Simulation summary

| Compound | Space group | Method | Result |
|---|---|---|---|
| orthorhombic RuCo3 | Cmc21 | GGA-PBE | cell volume 184.7 Å³; number of atoms in the cell 16 |
| orthorhombic SrPdAg | Imma | GGA-PBEsol | cell volume (12 atoms) 251.8 Å³ |
| hexagonal niobium carbide | P63/mmc | r²SCAN | cell volume 137.3 Å³; number of formula units Z 6 |
| trigonal PbSbTe | P-3m1 | r²SCAN | cell volume (Z = 2) 217.9 Å³ |
| cubic YAuZnIn | F-43m | r²SCAN | cell volume 325.9 Å³; number of formula units Z 4; volume per atom 20.37 Å³ |
| WMoSiGe3 | Cm | PET-OMAD-S (machine-learned potential) | cell volume 173.6 Å³; number of atoms in the cell 12; volume per atom 14.47 Å³ |
| Cs3NiO2(O2)2 | P-1 | r2SCAN+U | cell volume (Z = 2) 450.6 Å³ |
| rutile tin dioxide | P42/mnm | r2SCAN+rVV10 | cell volume (6 atoms) 72.00 Å³; volume per atom 12.00 Å³ |